| Compound | Symmetry | Method | Remark | Result |
|---|---|---|---|---|
| AlIrMgRh | F-43m | optB88-vdW | - | unit-cell volume (16 atoms) 229.6 Å³; volume per atom 14.35 Å³ |
| ordered WSi0.75Ge0.25 | C2/m | PBEsol | doubtful: it relaxed to a cell whose proportions differ from the given one's by over 8% | unit-cell volume 235.9 Å³; number of atoms in the cell 16; volume per atom 14.75 Å³ |
| GaHfTa | Ima2 | PET-OMat-S (machine-learned potential) | - | unit-cell volume (Z = 4) 220.0 Å³ |
| Ge2Au2Te5 | P-3m1 | rev-vdW-DF2 | - | unit-cell volume 231.5 Å³; number of formula units Z 1 |
| alpha-SnO | P4/nmm | r2SCAN+D3(BJ) | - | unit-cell volume 68.89 Å³; number of formula units Z 2; volume per atom 17.22 Å³ |
| Cu2P2Sc | P-3m1 | r²SCAN | - | unit-cell volume (5 atoms) 76.95 Å³ |
| AlB2-type B2Ta | P6/mmm | PET-OMAD-S (machine-learned potential) | - | unit-cell volume (Z = 1) 27.11 Å³; volume per atom 9.035 Å³ |
| F6HfMg | Fm-3m | LDA | - | unit-cell volume 483.7 Å³; number of atoms in the cell 32 |
| MnNiZn6 | Fm-3m | r²SCAN | not the ground state | unit-cell volume (Z = 4) 423.1 Å³; volume per atom 13.22 Å³ |
| Ta2NiPdAl2 | C2/m | PBEsol | - | unit-cell volume (Z = 2) 173.6 Å³ |
| NbPt | Pmma | PBEsol | - | unit-cell volume 63.64 Å³; number of atoms in the cell 4 |
| HfMoSi4W2 | Pm | r²SCAN | - | unit-cell volume (Z = 1) 118.0 Å³ |
| Mg6NSc2 | P-3m1 | r²SCAN | - | unit-cell volume 184.2 Å³; number of atoms in the cell 9 |
| S2Sb4Te | R-3m | r2SCAN+D4 | - | unit-cell volume (hexagonal axes, Z = 3) 593.5 Å³; volume per atom 28.26 Å³ |
| La3AsPSe | C2/c | PBEsol | - | unit-cell volume 659.8 Å³; number of formula units Z 4 |
| B2Na6O7 | Pc | HSE06 | - | unit-cell volume 365.4 Å³; number of formula units Z 2 |